First-principles data

Q: What does MACE-MPA-0 (machine-learned potential) give for MgSeO3 (Pnma)?
A: The unit cell volume is 238.1 Å³, the number of atoms in the cell is 20 and the volume per atom is 11.90 Å³.

Task: estimate the SevenNet-l3i5 (machine-learned potential) result for O$_5$Sc$_2$Sr$_3$Te (P4/mmm, #123).
Answer: unit cell volume (11 atoms) 197.4 Å³

Task: estimate the r2SCAN+rVV10 result for AsFr$_2$Li (Cmcm, #63).
Answer: unit cell volume (16 atoms) 612.6 Å³

Task: estimate the r2SCAN meta-GGA result for CIn$_2$Ti (P4/nmm, #129).
Answer: unit cell volume (Z = 20) 1446 Å³ and volume per atom 18.08 Å³

Task: estimate the PBE+D3(BJ) result for SnAsF (P3m1).
Answer: unit cell volume 64.21 Å³, number of formula units Z 1 and volume per atom 21.40 Å³

Task: estimate the PET-OMAD-S (machine-learned potential) result for Bi$_2$Sc$_2$SeTe (P4mm, #99).
Answer: unit cell volume 151.9 Å³ and number of atoms in the cell 6

Task: estimate the r2SCAN meta-GGA result for Li2ZrBr4Cl2 (C2/c).
Answer: unit cell volume (Z = 4) 972.4 Å³ and volume per atom 27.01 Å³

Q: What does r2SCAN+rVV10 give for AsK$_2$S$_3$Tl (Cm, #8)?
A: The unit cell volume is 379.0 Å³ and the number of atoms in the cell is 14.

Task: estimate the r2SCAN meta-GGA result for BiGaNb$_2$Rh$_2$ (I-42d, #122).
Answer: unit cell volume (Z = 4) 459.8 Å³ and volume per atom 19.16 Å³

Q: What does r2SCAN meta-GGA give for GeNbRh (Pnma, #62)?
A: The unit cell volume is 184.6 Å³ and the number of atoms in the cell is 12.

Q: What does r2SCAN meta-GGA give for AsSe$_3$Tl$_3$ (R3m, #160)?
A: The unit cell volume (hexagonal axes) is 632.9 Å³ and the number of atoms in the cell is 21.

Q: What does DFT (PBEsol) give for SnC (P3m1)?
A: The unit cell volume (20 atoms) is 318.4 Å³.

Q: What does r2SCAN meta-GGA give for AgPtSc (P2$_1$/m, #11)?
A: The unit cell volume is 107.7 Å³ and the number of atoms in the cell is 6.

Q: What does rev-vdW-DF2 give for HS$_2$Ta (P6$_3$/mmc, #194)?
A: The unit cell volume (8 atoms) is 121.4 Å³.

Task: estimate the HSE06 hybrid DFT result for Gd$_3$NO$_5$Zr (Cmc2$_1$, #36).
Answer: unit cell volume (40 atoms) 579.6 Å³

Task: estimate the DFT (PBEsol) result for Zr3PdNiCuAl3 (P-6).
Answer: unit cell volume (Z = 1) 147.3 Å³ and volume per atom 16.36 Å³